Simulation summary

Task: estimate the DFT-r2SCAN result for Sc5ZrAl6 in Immm, No. 71.
Answer: unit cell volume 458.6 Å³, number of formula units Z 2 and volume per atom 19.11 Å³

Q: What does DFT-PBEsol give for ZrRu2In in Cmmm, No. 65?
A: The unit cell volume is 132.2 Å³ and the number of atoms in the cell is 8.

Task: estimate the DFT-PBEsol result for MgZr2Al in P4/mmm, No. 123.
Answer: volume of the unit cell (4 atoms) 79.53 Å³

Q: What does r2SCAN+rVV10 give for thorium oxide telluride (ThOTe) in P4/nmm, No. 129?
A: The volume of the unit cell is 130.3 Å³, the number of formula units Z is 2 and the volume per atom is 21.71 Å³.

Q: What does DFT-PBEsol give for MnCoNi4 in Pmmm, No. 47?
A: The cell volume is 63.12 Å³ and the number of atoms in the cell is 6.

Q: What does PET-OMat-S (machine-learned potential) give for ZnMoF6 in R-3?
A: The cell volume (hexagonal axes, Z = 3) is 348.7 Å³.

Q: What does DFT-PBE give for MgPtSn in F-43m, No. 216?
A: The cell volume V (Z = 4) is 257.0 Å³.

Task: estimate the PET-MAD-S 1.6 (machine-learned potential) result for LaPt4Ag in F-43m, No. 216.
Answer: cell volume (Z = 4) 448.2 Å³

Q: What does DFT-r2SCAN give for Mg3Co4Si4 in I-43m, No. 217?
A: The volume of the unit cell is 320.3 Å³ and the number of formula units Z is 2.

Task: estimate the DFT (LDA) result for antifluorite dilithium selenide.
Answer: volume of the conventional unit cell (Z = 4) 200.0 Å³

Task: estimate the r2SCAN+rVV10 result for CuAuSn6Bi2 in C2, No. 5.
Answer: unit-cell volume 508.3 Å³, number of atoms in the cell 20 and volume per atom 25.41 Å³

Q: What does DFT-PBEsol give for ordered Sn0.25Si0.25Ge0.5 in Cm, No. 8?
A: The cell volume (24 atoms) is 593.3 Å³ and the volume per atom is 24.72 Å³.

Task: estimate the DFT-r2SCAN result for Ga6AsSb5 in Pmm2.
Answer: unit cell volume 333.3 Å³ and number of formula units Z 1

Task: estimate the SevenNet-0 (machine-learned potential) result for Ru2AgCu3 in Amm2, No. 38.
Answer: conventional cell volume 166.6 Å³ and number of formula units Z 2

Task: estimate the DFT-r2SCAN result for LaPtN in P42/mmc, No. 131.
Answer: cell volume V 110.4 Å³ and number of atoms in the cell 6

Task: estimate the LAK result for A-type cerous oxide.
Answer: cell volume 81.70 Å³ and number of formula units Z 1

Q: What does DFT-r2SCAN give for FrBaBiO4 in I4mm, No. 107?
A: The cell volume V (Z = 2) is 271.2 Å³.

Q: What does DFT-r2SCAN give for Ti3Mn2Si3 in P63/mcm, No. 193?
A: The volume of the unit cell is 218.1 Å³ and the number of formula units Z is 2.

Task: estimate the DFT (LDA) result for LaBiAl2O6 in R32, No. 155.
Answer: volume of the conventional unit cell (hexagonal axes) 316.7 Å³ and number of formula units Z 3

Q: What does DFT-r2SCAN give for chalcopyrite cadmium tin diphosphide in I-42d, No. 122?
A: The unit cell volume (16 atoms) is 408.3 Å³ and the volume per atom is 25.52 Å³.

Task: estimate the DFT-r2SCAN result for GeSiO4 in P321, No. 150.
Answer: unit cell volume 200.6 Å³ and number of formula units Z 2

Q: What does rVV10 give for AsSeF in P21/m?
A: The unit cell volume is 128.2 Å³, the number of atoms in the cell is 6 and the volume per atom is 21.37 Å³.

Q: What does DFT-PBEsol give for SrH2SnO2BrCl in Cm, No. 8?
A: The conventional cell volume (16 atoms) is 281.7 Å³ and the volume per atom is 17.60 Å³.

Task: estimate the DFT-PBE result for K2BaMnS4 in I-42m, No. 121.
Answer: unit cell volume (Z = 2) 449.4 Å³